DFT results

Sc3HfRh2 in No. 26 / r²SCAN / colour CIELAB (L*) 75 / colour CIELAB (a*) 0.00 / colour CIELAB (b*) 1 / colour CIELAB (C*) 1
WCo7 in Fm-3m / r²SCAN / sizes of spin moments (with spin-orbit coupling, W) 0.38 μB / net spin moment (with spin-orbit coupling) 8.84 μB per formula unit
PbSnO3 in No. 140 / SevenNet-0 (machine-learned potential) / formation energy -1.4 eV/atom
double perovskite Ca2ScOsO6, (010)-oriented surface, 11.2 Å film / HSE (remark: not the ground state) / mean distance to the nearest neighbour 2.007 Å / distance between the film's outermost nuclei 10.28 Å / shortest distance between two atoms 1.835 Å
NaSrP in P-62m, at 600 K / r2SCAN+rVV10 / lattice thermal conductivity within one 100 nm grain (a) 1.3 W/(m K) / lattice thermal conductivity within one 100 nm grain (b) 1.3 W/(m K) / lattice thermal conductivity within one 100 nm grain (c) 1.6 W/(m K)
La5RuAg2 in No. 55, Ru-99 Moessbauer spectrometry / r²SCAN / isomer shift against Ru metal (Ru) 0.23 mm/s / quadrupole coupling (Ru) 1.35 mm/s / field gradient Vzz (Ru) 17.4 ×10²¹ V/m² / field gradient's asymmetry (Ru) 0.24
TlTb5Te4 in No. 87, interstitial B atom / r2SCAN+rVV10 (remark: 4f moments left out) / binding energy of one added B atom -2.23 eV / volume that one added B atom takes up 13.1 Å³ / change of the cell's net moment with one B atom added 0.00 μB
BaLaInO4 in No. 14 / r²SCAN / theoretical band gap 3.4 eV
Hf2ZrNiPd3As4 in No. 6 / r2SCAN+SOC (remark: The undoped crystal's own electrons and holes change the coefficient by 10 μV/K or more up to 10²⁰ per cm³ at 300 K, up to 10²¹ at 600 K and up to 10²¹ at 900 K, and the second set's often at heavier doping and lower temperature too. Those values, of which some even have their sign reversed, hang on the overlap, and on giving electrons and holes the same relaxation time. r2SCAN can close a real gap. HSE06 gives these bands no gap) / undoped conductivity over relaxation time (best conducting, 300 K) 28 ×10¹⁸ per Ω m s / undoped conductivity over relaxation time (best conducting, 600 K) 32 ×10¹⁸ per Ω m s / undoped conductivity over relaxation time (best conducting, 900 K) 37 ×10¹⁸ per Ω m s / undoped conductivity over relaxation time (second, 300 K) 15 ×10¹⁸ per Ω m s / undoped conductivity over relaxation time (second, 600 K) 17 ×10¹⁸ per Ω m s / undoped conductivity over relaxation time (second, 900 K) 20 ×10¹⁸ per Ω m s
Ba2Mg2Al15 in R-3m / r²SCAN (remark: metallic, and in good metals electrons carry most of the heat) / bulk over shear modulus 1.79 / longitudinal sound speed 5.78 km/s / transverse sound speed 3.27 km/s / mean sound speed 3.64 km/s / Debye temperature 399 K / minimum lattice thermal conductivity 0.93 W/(m K)
TlTmSe2 in No. 166, at 600 K / r2SCAN+rVV10 / median free path (heat carriers) 4.1 nm / median speed (heat carriers) 1.5 km/s / median lifetime (heat carriers) 2.8 ps
Al2SiS in No. 122 / r²SCAN / rms displacement at 298 K (Al, c) 0.099 Å / rms displacement at 298 K (Al, perpendicular to c) 0.098 Å / rms displacement at 298 K (Si, c) 0.095 Å / rms displacement at 298 K (Si, perpendicular to c) 0.094 Å / rms displacement at 298 K (S, c) 0.091 Å / rms displacement at 298 K (S, perpendicular to c) 0.088 Å